Calculated properties

MACE-MPA-0 (machine-learned potential) run on manganese disulfide in Fd-3m, #227 finished: cell volume (48 atoms) = 901.6 Å³